Task: estimate the r2SCAN result for AgSeO4 in P-1.
Answer: hole mass (at 25° from [11−1]) 2.2 m_e, hole mass (at 2° from [011]) 6.5 m_e and hole mass (at 12° from the normal to the bc plane) 12 m_e

Q: What does HSE06+D3(BJ) give for Sc₂GeAt₂ in R3̄m, #166 ((0001) in-plane biaxial strain of -1%)?
A: The calculated band gap is 0.36 eV.

Q: What does r2SCAN+rVV10 and r2SCAN give for the calcium magnesium telluride CaMgTe₂ in R3̄m, #166?
A: The mean longitudinal polar phonon is 30 meV.

Q: What does r2SCAN+rVV10 give for ruthenium(0001) deposited on yttrium fluoride (111) (remark: this method failed a lab check: a work of adhesion's change between two substrates)?
A: The work of separation is 0.780 J/m², the work of adhesion (at most twice the metal's surface energy) is 0.775 J/m² and the contact angle is 140 degrees.

Task: estimate the r2SCAN+rVV10 result for Ba₂SnSe₃F₂ in Pnma, #62.
Answer: field gradient Vzz (Ba) 4.98 ×10²¹ V/m², field gradient's asymmetry (Ba) 0.11, quadrupole coupling size (Ba) 28.4 MHz, highest NQR line (Ba) 14.2 MHz, field gradient Vzz (Sn) -13.0 ×10²¹ V/m² and field gradient's asymmetry (Sn) 0.27

Q: What does B3PW91 give for ordered BeS₀.₅Se₀.₅ in P4̄m2, #115?
A: The calculated band gap is 3.84 eV.

Q: What does r2SCAN give for Ag3P2O7 in Imma?
A: The mean Bader charge (Ag) is 0.85 e, the mean Bader charge (P) is 3.85 e and the mean Bader charge (O) is -1.47 e.

Task: estimate the r2SCAN result for Sr2CuTeO6 in I4/m.
Answer: percent change of axes for 1 percent of volume (a) 0.22 and percent change of axes for 1 percent of volume (c) 0.55

Q: What does HSE06 give for Rb2PbBr4 in C2/m?
A: The volume is 39.4 Å³ per atom.

Q: What does r2SCAN give for the scandium hafnium selenide Sc₂HfSe₄ in Cmmm, #65?
A: The ratio of the second-greatest to the greatest of the three principal plasma energies is 0.82, the share of sunlight that a flat surface absorbs is 61 %, the transmittance of daylight through a film 10 nm thick is 75 %, the plasmonic quality −ε1/ε2 at 633 nm is 0.00, the reflectance at 633 nm is 10 % and the contrast of the reflectance between polarisations at 633 nm is 2 points.

Task: estimate the r2SCAN+rVV10 result for Sr₂OI₂ in Ibam, #72.
Answer: mean on site force constant (Sr) 94 N/m, mean on site force constant (O) 122 N/m and mean on site force constant (I) 40 N/m

Task: estimate the r2SCAN result for the Ni-Pt-Zn compound Ni₂PtZn₄ in I4/mmm, #139.
Answer: states at the Fermi level per eV per atom of its element (Ni 3d) 0.44, states at the Fermi level per eV per atom of its element (Pt 5d) 0.082 and states at the Fermi level per eV per atom of its element (Zn 3d) 0.007

Task: estimate the r2SCAN+D3(BJ) result for Ti2Zn in P63/mmc (on the lattice of Ti2Al) (remark: doubtful: the cells may be in different spin or electronic states, so their differences needn't come from the stated change).
Answer: magnetic moment 0.67 μB per atom

Q: What does PBEsol give for infinite-layer LaNiO₂ ((100) in-plane biaxial strain of -3%)?
A: The volume is 12.2 Å³ per atom.

Q: What does r2SCAN with HSE06 band edges give for a missing O atom in Sr₆YRh(BO₃)₆ in R3̄, #148 (18f (0.01, 0.26, 0.19)) (remark: further charges may be stable)?
A: The transition level above valence band (+2/+1) is 2.10 eV, the transition level below conduction band (+2/+1) is 2.29 eV, the transition level above valence band (+1/0) is 3.83 eV and the transition level below conduction band (+1/0) is 0.56 eV.

Q: What does r2SCAN shifted to the HSE06 gap give for the lithium tin ruthenium oxide Li₄SnRuO₆ in C2, #5?
A: The calculated onset above band gap is 0.04 eV, the onset of direct absorption at 10 per μm is 2.13 eV and the efficiency of an ideal solar cell 0.5 μm thick by direct absorption is 13.7 %.

Task: estimate the r2SCAN+rVV10 result for the lead tin telluride PbSnTe₂ in R3̄m, #166.
Answer: elastic constant (C11) 83.4 GPa, elastic constant (C12) 18.5 GPa, elastic constant (C13) 34.4 GPa, elastic constant (C33) 68.4 GPa, elastic constant (C44) 47.9 GPa and elastic constant (C14) 21.9 GPa

Task: estimate the r2SCAN+U result for FeMoO4F in P4/nmm.
Answer: energy above hull 10 meV/atom and density 4.11 g/cm³

Task: estimate the HSE06 result for C12H26N6O8 in P-1.
Answer: calculated least direct gap 6.63 eV and calculated band gap with spin-orbit coupling 6.58 eV

Task: estimate the r2SCAN+rVV10 result for WSeS in P6̄m2, #187.
Answer: highest phonon frequency 429 cm-1, mean phonon frequency 236 cm-1, Debye temperature of the mean phonon frequency 452 K, widest phonon gap 0 cm-1, zero point energy 43.9 meV/atom and isochoric specific heat at 298 K 0.225 J/(g K)

Task: estimate the r2SCAN+rVV10 result for Na2SnBr6 in P-31m.
Answer: bulk over shear modulus 2.21, longitudinal sound speed 2.19 km/s, transverse sound speed 1.16 km/s, mean sound speed 1.30 km/s, Debye temperature 123 K and minimum lattice thermal conductivity 0.26 W/(m K)

Task: estimate the r2SCAN result for the lanthanum palladium silicide LaPdSi₃ in I4mm, #107.
Answer: bulk modulus 112 GPa

Task: estimate the r2SCAN result for the strontium palladium hafnium oxide Sr₂PdHfO₆ in P2₁/c, #14 (T = 600 K).
Answer: lattice thermal conductivity 2.2 W/(m K), isotopically pure lattice thermal conductivity 2.2 W/(m K), lattice thermal conductivity in 100 nm grains 1.9 W/(m K), lattice thermal diffusivity 0.72 mm²/s, isochoric heat capacity 3.03 MJ/(m³ K) and heat capacity weighted anharmonic linewidth percent of frequency 5.3

Q: What does PBEsol give for Ga₂In₂AsSb₃ in R3m, #160?
A: The calculated band gap is 0.00 eV.